First-principles data

## monolayer GaTe on Pd(111)
r2SCAN+rVV10 results
W_ad (unrelaxed): 1.451 J m⁻²
interface distance d: 2.352 Å
work function Φ of the contact: 5.371 eV
E_vac(with sheet) − E_vac(without sheet): -0.899 eV

## La₂GaSbO₇ (Imma)
r2SCAN results
convex hull distance ΔE_hull: 22 meV/atom
cohesive energy: 5.75 eV atom⁻¹
D_calc: 6.59 g cm⁻³
formation energy per atom including spin-orbit coupling: -2.731 eV atom⁻¹